Calculations on Ag2NiFeF7 (space group Imma, No. 74) with r2SCAN+U and HSE06 yield a position of the strongest infrared absorption band of 501 cm^-1, an intensity of the strongest IR band of 589 km/mol, a total infrared absorption intensity of 2924 km/mol and a highest polar longitudinal optical phonon frequency of 585 cm^-1.
Calculations on α-manganese selenide (space group Fm-3m, No. 225) with r2SCAN and HSE06 yield a position of the strongest infrared absorption band of 134 cm^-1, an intensity of the strongest IR band of 685 km/mol, a total infrared absorption intensity of 685 km/mol and a highest polar longitudinal optical phonon frequency of 232 cm^-1.
Calculations on ottemannite tin sesquisulfide (space group Pnma, No. 62) with r2SCAN+rVV10 and r2SCAN yield a position of the strongest infrared absorption band of 185 cm^-1, an intensity of the strongest IR band of 568 km/mol, a total infrared absorption intensity of 2335 km/mol and a highest polar longitudinal optical phonon frequency of 321 cm^-1.
Calculations on (VO)2F4·3H2O (space group C2/c, No. 15) with r2SCAN+U+rVV10 and HSE06 yield a position of the strongest infrared absorption band of 3008 cm^-1, an intensity of the strongest IR band of 4203 km/mol, a total infrared absorption intensity of 15939 km/mol and a highest polar longitudinal optical phonon frequency of 3547 cm^-1.
Calculations on CoF3 (cobalt trifluoride) (space group C2/c, No. 15) with r2SCAN+U and HSE06 yield a position of the strongest infrared absorption band of 521 cm^-1, an intensity of the strongest IR band of 498 km/mol, a total infrared absorption intensity of 1863 km/mol and a highest polar longitudinal optical phonon frequency of 690 cm^-1.
Calculations on ScVO2(SeO3)2 (space group P21/c, No. 14) with DFT (r2SCAN) yield a position of the strongest infrared absorption band of 769 cm^-1, an intensity of the strongest IR band of 1509 km/mol, a total infrared absorption intensity of 9752 km/mol and a highest polar longitudinal optical phonon frequency of 1062 cm^-1.
Calculations on CaZnCoF6 (space group P-31c, No. 163) with r2SCAN+U and HSE06 yield a position of the strongest infrared absorption band of 351 cm^-1, an intensity of the strongest IR band of 1088 km/mol, a total infrared absorption intensity of 2124 km/mol and a highest polar longitudinal optical phonon frequency of 504 cm^-1.
With DFT (r2SCAN), we obtain for YSeF (yttrium fluoroselenide) (space group Cmcm, No. 63) a position of the strongest infrared absorption band of 191 cm^-1, an intensity of the strongest IR band of 418 km/mol, a total infrared absorption intensity of 1192 km/mol and a highest polar longitudinal optical phonon frequency of 411 cm^-1.
With DFT (r2SCAN), we obtain for Ba2Y(CO3)2F3 (space group Pbcn, No. 60) a position of the strongest infrared absorption band of 1516 cm^-1, an intensity of the strongest IR band of 2140 km/mol, a total infrared absorption intensity of 8168 km/mol and a highest polar longitudinal optical phonon frequency of 1588 cm^-1.
With DFT (r2SCAN), we obtain for X1-neodymium monosilicate a position of the strongest infrared absorption band of 917 cm^-1, an intensity of the strongest IR band of 742 km/mol, a total infrared absorption intensity of 6330 km/mol and a highest polar longitudinal optical phonon frequency of 1036 cm^-1.
Calculations on Li2C2 (lithium carbide) (space group Immm, No. 71) with DFT (r2SCAN) yield a position of the strongest infrared absorption band of 366 cm^-1, an intensity of the strongest IR band of 416 km/mol, a total infrared absorption intensity of 1184 km/mol and a highest polar longitudinal optical phonon frequency of 542 cm^-1.
Calculations on SiSeS (space group C2/m) with r2SCAN+rVV10 and r2SCAN yield a position of the strongest infrared absorption band of 437 cm^-1, an intensity of the strongest IR band of 831 km/mol, a total infrared absorption intensity of 1051 km/mol and a highest polar longitudinal optical phonon frequency of 584 cm^-1.
With DFT (r2SCAN), we obtain for KYSiS4 (space group P21) a position of the strongest infrared absorption band of 563 cm^-1, an intensity of the strongest IR band of 483 km/mol, a total infrared absorption intensity of 2347 km/mol and a highest polar longitudinal optical phonon frequency of 594 cm^-1.
With r2SCAN+rVV10 and r2SCAN, we obtain for YAgTeS (space group R-3m) a position of the strongest infrared absorption band of 262 cm^-1, an intensity of the strongest IR band of 785 km/mol, a total infrared absorption intensity of 1457 km/mol and a highest polar longitudinal optical phonon frequency of 308 cm^-1.
Calculations on EuAl2Se4 (space group Cccm) with r2SCAN+rVV10 and HSE06 yield a position of the strongest infrared absorption band of 325 cm^-1, an intensity of the strongest IR band of 660 km/mol, a total infrared absorption intensity of 2027 km/mol and a highest polar longitudinal optical phonon frequency of 413 cm^-1.
With DFT (r2SCAN), we obtain for Al2CTe (space group I-42d, No. 122) a position of the strongest infrared absorption band of 662 cm^-1, an intensity of the strongest IR band of 1756 km/mol, a total infrared absorption intensity of 4325 km/mol and a highest polar longitudinal optical phonon frequency of 775 cm^-1.
Calculations on Ba2Zn2ClF7 (space group P21/m, No. 11) with DFT (r2SCAN) yield a position of the strongest infrared absorption band of 113 cm^-1, an intensity of the strongest IR band of 284 km/mol, a total infrared absorption intensity of 2657 km/mol and a highest polar longitudinal optical phonon frequency of 503 cm^-1.
With DFT (r2SCAN), we obtain for Sr2Al2SiO7 (space group P21, No. 4) a position of the strongest infrared absorption band of 804 cm^-1, an intensity of the strongest IR band of 651 km/mol, a total infrared absorption intensity of 7211 km/mol and a highest polar longitudinal optical phonon frequency of 1050 cm^-1.
Calculations on CeHf3O8 (space group P-1, No. 2) with DFT (r2SCAN) yield a position of the strongest infrared absorption band of 300 cm^-1, an intensity of the strongest IR band of 2157 km/mol, a total infrared absorption intensity of 13587 km/mol and a highest polar longitudinal optical phonon frequency of 743 cm^-1.
With r2SCAN+U+rVV10 and HSE06, we obtain for FeSn2(BO3)2 (space group C2/m) a position of the strongest infrared absorption band of 1295 cm^-1, an intensity of the strongest IR band of 3422 km/mol, a total infrared absorption intensity of 8891 km/mol and a highest polar longitudinal optical phonon frequency of 1404 cm^-1.
With r2SCAN and HSE06, we obtain for Gd3AlO6 (space group Cmc21) a position of the strongest infrared absorption band of 225 cm^-1, an intensity of the strongest IR band of 854 km/mol, a total infrared absorption intensity of 7767 km/mol and a highest polar longitudinal optical phonon frequency of 790 cm^-1.
Calculations on K3BiS3 (space group P213, No. 198) with r2SCAN+rVV10 and r2SCAN yield a position of the strongest infrared absorption band of 271 cm^-1, an intensity of the strongest IR band of 623 km/mol, a total infrared absorption intensity of 1532 km/mol and a highest polar longitudinal optical phonon frequency of 320 cm^-1.
With DFT (r2SCAN), we obtain for BiOSe (space group I4/mmm, No. 139) a position of the strongest infrared absorption band of 212 cm^-1, an intensity of the strongest IR band of 1789 km/mol, a total infrared absorption intensity of 3414 km/mol and a highest polar longitudinal optical phonon frequency of 476 cm^-1.
Calculations on PtSe2 (platinum diselenide) (space group Pbca, No. 61) with r2SCAN+rVV10 and r2SCAN yield a position of the strongest infrared absorption band of 209 cm^-1, an intensity of the strongest IR band of 20.1 km/mol, a total infrared absorption intensity of 69.1 km/mol and a highest polar longitudinal optical phonon frequency of 246 cm^-1.